First-principles data

zinc silicate-III(100) surface [Pnma] by PBEsol -> E_surf 0.86 J m⁻²
Zr₂TaTe₆ [C2/m] by vdW-DF3-opt1 (remark: doubtful: it includes the strain energy of another functional's geometry) -> heat of formation -0.69 eV/atom
Li₆Gd(BO₃)₃ (lithium gadolinium borate) [P2₁/c] by r2SCAN -> mean Gd spin magnetic moment including the spin polarization it induces 7 Bohr magnetons
K2AgSbS4 [Pnn2], K on Ag's site, site 2a at 0 0 0.51, in the growth that favours it most by r²SCAN+rVV10 with HSE06 band edges (remark: further charges may be stable) -> formation energy (EF = Eg/2) 0.59 eV
Ga₅Al₅BiSb₇As₂ [P1] by r2SCAN -> average volume per atom 28.0 A^3/atom
hexagonal Li₃As(0001) with a rhombohedral Ga₂O₃(0001) overlayer by r²SCAN+rVV10 with HSE06 band edges -> ΔEv (Ga₂O₃ relative to Li₃As) -3.21 eV, ΔEc (Ga₂O₃ relative to Li₃As) 0.340 eV
Mg2NiO3 [Immm] by r²SCAN+U -> mean atoms-in-molecules (AIM) basin volume for Mg 4.4 Å^3, mean atoms-in-molecules (AIM) basin volume for Ni 8.6 Å^3, mean atoms-in-molecules (AIM) basin volume for O 12.7 Å^3
TiVB₄(101̄3) surface [P6/mmm] by r2SCAN -> E_surf 3.12 J m⁻²
Ta₂Se₃S₆ [P1̄] by r²SCAN+rVV10 shifted to the HSE06 gap -> calculated absorption onset energy minus bandgap 0.24 eV, threshold energy for direct absorption of 10 per micrometer 1.67 eV, coefficient of direct absorption for 589 nm light 29 per μm, photovoltaic efficiency limit of a 0.5 μm film from direct optical transitions 26.0 %
Hf₂FeN [R3̄m] by RPA@PBEsol (remark: doubtful: it includes the strain energy of another functional's geometry) -> heat of formation -0.78 eV/atom
AlSn₃Cu₂ [Fmm2], uniaxial [010] strain of -2.4% by revTPSS -> density of states within about 0.2 eV of the Fermi energy 0.359 states/eV per atom
TlAuPuSe₃ [Cmcm] by r²SCAN+rVV10 -> electron DOS effective mass 6.3 m_0, effective density of states for electrons at T = 300 K 3.9e+20 cm^-3, energy offset of the next same-spin conduction band 0.00 eV, separation between Ec↑ and Ec↓ 1.32 eV, valence-band hole effective mass 1.5 m_0, DOS effective mass m*_DOS (holes) 1.4 m_0